DFT results

Task: estimate the DFT-r2SCAN result for Y2RhAu3Ga4 (space group P-4m2, No. 115).
Answer: mean atoms-in-molecules (AIM) basin volume for Y 16.1 Å3, mean atoms-in-molecules (AIM) basin volume for Rh 20.2 Å3, mean atoms-in-molecules (AIM) basin volume for Au 25.1 Å3 and mean atoms-in-molecules (AIM) basin volume for Ga 15.3 Å3

Q: What does DFT-r2SCAN give for VMnB3 (space group Cmcm)?
A: The mean atoms-in-molecules (AIM) basin volume for V is 7.9 Å3, the mean atoms-in-molecules (AIM) basin volume for Mn is 9.0 Å3 and the mean atoms-in-molecules (AIM) basin volume for B is 7.7 Å3.

Task: estimate the DFT-r2SCAN result for Mg6RhSb2 (space group P-62m, No. 189).
Answer: mean atoms-in-molecules (AIM) basin volume for Mg 7.4 Å3, mean atoms-in-molecules (AIM) basin volume for Rh 50.8 Å3 and mean atoms-in-molecules (AIM) basin volume for Sb 49.9 Å3

Task: estimate the DFT-r2SCAN result for Hf2NbRu5B2 (space group P4/mbm).
Answer: mean atoms-in-molecules (AIM) basin volume for Hf 12.4 Å3, mean atoms-in-molecules (AIM) basin volume for Nb 12.5 Å3, mean atoms-in-molecules (AIM) basin volume for Ru 16.7 Å3 and mean atoms-in-molecules (AIM) basin volume for B 7.8 Å3

Q: What does r2SCAN+rVV10 give for KLaTiS4 (space group P2_1/m, No. 11)?
A: The mean atoms-in-molecules (AIM) basin volume for K is 21.7 Å3, the mean atoms-in-molecules (AIM) basin volume for La is 21.3 Å3, the mean atoms-in-molecules (AIM) basin volume for Ti is 9.8 Å3 and the mean atoms-in-molecules (AIM) basin volume for S is 33.4 Å3.

Q: What does DFT-r2SCAN give for Ca2Pd5P2 (space group P4/mmm)?
A: The mean atoms-in-molecules (AIM) basin volume for Ca is 12.0 Å3, the mean atoms-in-molecules (AIM) basin volume for Pd is 18.8 Å3 and the mean atoms-in-molecules (AIM) basin volume for P is 16.1 Å3.

Task: estimate the r2SCAN+rVV10 result for BaAgPuTe3 (space group Cmcm, No. 63).
Answer: mean atoms-in-molecules (AIM) basin volume for Ag 22.4 Å3, mean atoms-in-molecules (AIM) basin volume for Ba 28.6 Å3, mean atoms-in-molecules (AIM) basin volume for Pu 22.8 Å3 and mean atoms-in-molecules (AIM) basin volume for Te 41.1 Å3

Q: What does DFT-r2SCAN give for HfMoN (space group P4/nmm, No. 129)?
A: The mean atoms-in-molecules (AIM) basin volume for Hf is 11.3 Å3, the mean atoms-in-molecules (AIM) basin volume for Mo is 16.7 Å3 and the mean atoms-in-molecules (AIM) basin volume for N is 11.4 Å3.

Task: estimate the r2SCAN+rVV10 result for BaRh2Sb (space group R-3m).
Answer: mean atoms-in-molecules (AIM) basin volume for Ba 27.6 Å3, mean atoms-in-molecules (AIM) basin volume for Rh 22.1 Å3 and mean atoms-in-molecules (AIM) basin volume for Sb 25.3 Å3

Task: estimate the r2SCAN+rVV10 result for NaSn2IBr4 (space group C2/m, No. 12).
Answer: mean atoms-in-molecules (AIM) basin volume for Na 9.4 Å3, mean atoms-in-molecules (AIM) basin volume for Sn 23.6 Å3, mean atoms-in-molecules (AIM) basin volume for I 43.2 Å3 and mean atoms-in-molecules (AIM) basin volume for Br 35.6 Å3

Q: What does DFT-r2SCAN give for Mg2PtAg (space group P4/mmm)?
A: The mean atoms-in-molecules (AIM) basin volume for Mg is 5.6 Å3, the mean atoms-in-molecules (AIM) basin volume for Pt is 28.8 Å3 and the mean atoms-in-molecules (AIM) basin volume for Ag is 27.0 Å3.

Task: estimate the r2SCAN+U result for CaEu2Cu2O6 (space group C2/c, No. 15).
Answer: mean atoms-in-molecules (AIM) basin volume for Ca 11.3 Å3, mean atoms-in-molecules (AIM) basin volume for Eu 14.7 Å3, mean atoms-in-molecules (AIM) basin volume for Cu 10.2 Å3 and mean atoms-in-molecules (AIM) basin volume for O 12.7 Å3